First-principles data

Task: estimate the DFT-r2SCAN result for rhombohedral Ac$_6$CmO$_{12}$ in No. 148.
Answer: ab-plane hole mass 5.7 m_e and m$_h$* along c 14 m_e

Task: estimate the DFT-r2SCAN result for orthorhombic CuGaHfSe$_3$ in No. 63.
Answer: m$_h$* along a 0.32 m_e, m$_h$* along c 0.87 m_e and m*$_h$,b 2.7 m_e

Q: What does r2SCAN+rVV10 give for orthorhombic SiH$_4$Se in No. 38?
A: The m$_h$* along c is 0.84 m_e, the m*$_h$,b is 0.99 m_e and the m$_h$* along a is 4.1 m_e.

Task: estimate the DFT-r2SCAN result for tetragonal LiCuPu$_2$O$_2$Se$_2$ in No. 115.
Answer: ab-plane hole mass 5.5 m_e and m$_h$* along c 12 m_e

Q: What does DFT-r2SCAN give for Cs3Sm(PO4)2 in P-3m1?
A: The ab-plane hole mass is 9.1 m_e and the m$_h$* along c is 4.9 m_e.

Task: estimate the DFT-r2SCAN result for rhombohedral La$_2$ZnPtO$_6$ in No. 148.
Answer: ab-plane hole mass 2.4 m_e and m$_h$* along c 1.9 m_e

Task: estimate the r2SCAN+rVV10 result for rhombohedral RbTlCl$_3$ in No. 148.
Answer: ab-plane hole mass 1.0 m_e and m$_h$* along c 1.4 m_e

Task: estimate the DFT-r2SCAN result for orthorhombic Sr$_2$WO$_5$ in No. 63.
Answer: m$_h$* along a 3.0 m_e and m$_h$* along c 22 m_e